trigonal WTiS₂Se₂ (space group No. 156)
functional: r²SCAN+D3(BJ)
conventional cell volume (6 atoms): 118.8 Å³
volume per atom: 19.80 Å³

trigonal IrRh₅Ni₃ (space group No. 157)
functional: DFT (PBEsol)
conventional cell volume (9 atoms): 114.1 Å³
volume per atom: 12.68 Å³

rhombohedral CaThSb₂ (space group No. 166)
functional: r²SCAN+rVV10
conventional cell volume (hexagonal axes, Z = 3): 391.6 Å³
volume per atom: 32.63 Å³

orthorhombic SnScSbS₄ (space group No. 22)
functional: PET-MAD-S 1.6 (machine-learned potential)
conventional cell volume: 654.0 Å³
number of atoms in the cell: 28

hexagonal Mg₂NiTe₃ (space group No. 182)
functional: DFT (PBEsol)
remark: not the ground state; doubtful
conventional cell volume: 276.2 Å³
number of formula units Z: 2

Ti4V (space group I4/m)
functional: DFT (PBEsol)
conventional cell volume (Z = 2): 158.5 Å³

trigonal YF₃ (space group No. 165)
functional: DFT (r2SCAN)
conventional cell volume: 275.5 Å³
number of formula units Z: 6
volume per atom: 11.48 Å³

GeSi4 (space group Cm)
functional: GFN1-xTB (tight binding)
conventional cell volume: 448.7 Å³
number of formula units Z: 4

KMn3O6 (space group P2/m)
functional: r²SCAN+U
conventional cell volume: 261.6 Å³
number of formula units Z: 2

hexagonal LiAlPBr (space group No. 186)
functional: DFT (PBEsol)
conventional cell volume (8 atoms): 193.0 Å³

orthorhombic YTiVIr₂ (space group No. 22)
functional: DFT (LDA)
conventional cell volume (20 atoms): 354.8 Å³

Ga3SbN4 (space group Cm)
functional: DFT (r2SCAN)
conventional cell volume (Z = 2): 204.8 Å³

LiBe4AlN4 (space group P-3m1)
functional: DFT (r2SCAN)
conventional cell volume: 72.60 Å³
number of formula units Z: 1

cubic TaMnCo₄ (space group No. 216)
functional: DFT (r2SCAN)
conventional cell volume (24 atoms): 295.0 Å³

cubic In₂Sn (space group No. 225)
functional: PET-MAD-S 1.6 (machine-learned potential)
conventional cell volume: 372.0 Å³
number of atoms in the cell: 12

monoclinic Li₁₂Mg₃Hf₂Zr₇N₁₈ (space group No. 8)
functional: DFT (r2SCAN)
conventional cell volume (84 atoms): 914.8 Å³